DFT results

| Formula | Space group | Case | Functional | Remark | Result |
|---|---|---|---|---|---|
| triclinic C20H22F6S2Sb | P-1 | - | HSE06 | - | calculated band gap 1.2 eV |
| orthorhombic Sb4S5Cl2 | Pnma | - | r2SCAN+rVV10 | - | formation energy -0.5 eV/atom |
| rhombohedral Ba3SrIrO6(10-11) surface | R-3c | Ba-terminated, with O beneath, from the bulk band edges | HSE06 | - | surface ionization energy 3.6 eV |
| orthorhombic MnFePt2 | Cmmm | - | r²SCAN | - | resistivity times mean free path along worst axis 24.6 ×10⁻¹⁶ Ω m² |
| hexagonal Ti3Zn4 | P63/m | - | r²SCAN | - | nearest neighbours (Ti–Zn) 2.72 Å |
| Ag2In2STe2Se | C2 | - | r²SCAN | - | formation energy -0.4 eV/atom |
| trigonal ThCu2P2(0001)/cubic Ge(111) interface | - | - | r2SCAN+rVV10 with HSE06 band edges | - | valence offset (film less substrate) -0.337 eV; conduction offset (film less substrate) -0.659 eV |
| orthorhombic Ir3Ga2B | Pmm2 | - | r²SCAN | - | reflectance (450 nm) 45 %; reflectance (550 nm) 46 %; reflectance (633 nm) 46 %; reflectance (650 nm) 46 % |
| Zr79Nb21 glass | - | - | r²SCAN | a learned potential made the glass; some cells are partly ordered; not converged | thermopower at 300 K 0.0 μV/K |
| triclinic MnTa3(PO4)6 | P1 | - | r2SCAN+U | - | electron density of states mass 5.0 m_e; effective density of conduction states at 300 K 2.8e+20 per cm³; distance to the next conduction band of its spin 1.66 eV; distance to the conduction bottom of the other spin 1.74 eV; hole mass 7.8 m_e; hole density of states mass 7.3 m_e |
| rhombohedral LaIrH6 | R-3m | - | r²SCAN | - | electron mass (in the ab plane) 1.3 m_e; electron mass (along c) 0.39 m_e |
| hexagonal HfPdGa | P-62c | - | r²SCAN | - | resistivity times mean free path along worst axis 105 ×10⁻¹⁶ Ω m² |
| tetragonal BiMnO4 | I41/amd | - | r²SCAN | - | gain of a spin spiral over the lowest collinear order 0.8 meV per magnetic atom; twist of the spin spiral 312 ° per nm; period of the spin spiral 12 Å; angle from collinear of the spiral's nearest spins that turn 50 ° |
| Tl2POF5 | I4mm | - | HSE06 | - | calculated least direct gap 4.61 eV; calculated band gap with spin-orbit coupling 4.40 eV; calculated least direct gap with spin-orbit coupling 4.40 eV |
| orthorhombic Na4AuTl(011) surface | Fmmm | Na-terminated, with Na and Na beneath | r²SCAN | - | tensile surface stress averaged over directions 0.6 N/m |
| AgSn2 | I4/mcm | - | r²SCAN | - | interband ε2 (0.5 eV) 109; interband ε2 (0.75 eV) 106; interband ε2 (1 eV) 63; interband ε2 (1.25 eV) 39; interband ε2 (1.5 eV) 34; interband ε2 (2 eV) 25 |
| LaAlO | P4/nmm | -1% biaxial strain in the (001) plane | r²SCAN | - | lattice constant a 3.954 Å; lattice constant c 8.535 Å; density 4.528 g/cm³; mean distance to the nearest neighbour 2.541 Å; shortest distance from Al to its first shell of neighbours 2.935 Å; longest distance from Al to its first shell of neighbours 2.935 Å |
| tetragonal ordered Ta0.5Nb0.5Ru3 | I4/mmm | neutral Nb vacancy defect (Vac_{Nb}), 32-atom cell, chemical potentials of the pure elements | HSE06 | doubtful: it includes the strain energy of another functional's geometry | formation energy 5.0 eV |
| monoclinic Ni2Pt6Ga | C2/m | - | r²SCAN | - | shear modulus 78.3 GPa; Young's modulus 211 GPa; Poisson ratio 0.34; density 17.6 g/cm³; hydrostatic bulk modulus 226 GPa; universal anisotropy index 0.51 |
| tetragonal ZrSb4O12 | I4/mmm | - | r2SCAN with spin–orbit coupling | - | valence spin splitting 0.00 meV; valence spin splitting coefficient α 0.00 eV Å; conduction spin splitting 0.00 meV; conduction spin splitting coefficient α 0.00 eV Å |
| trigonal SrAg2Te2(10-11) surface | P-3m1 | Ag-terminated, with Te beneath | r2SCAN+rVV10 | - | surface energy 0.3 J/m2 |
| monoclinic Mg3Ag4Al2 | C2/m | - | r²SCAN | - | colour CIELAB (L*) 86; colour CIELAB (a*) 0.00; colour CIELAB (b*) -4; colour CIELAB (C*) 4 |
| La3Al2Ge2 | Immm | - | r²SCAN | - | quadrupole coupling size (Ge) 16.7 MHz; highest NQR line (Ge) 2.75 MHz |
| trigonal Na3ClBr2 | P-3m1 | - | MACE-MPA-0 (machine-learned potential) | - | lowest optical phonon at the zone centre (negative if imaginary) 55.89 cm⁻¹ |